crystal & symmetry & functional & total magnetic moment per atom [μ_B/atom] \\
\hline
Br6 Tl2 W1 & I4/m & r2SCAN+U+rVV10 & 0.00 \\
Mn1 Pt15 & Pm$\bar{3}$m & r2SCAN & 0.21 \\
Cr1 Fe8 Sc3 & R3m & r2SCAN & 1.04 \\
Hf3 O8 V2 & P2/c & HSE06 & 0.00 \\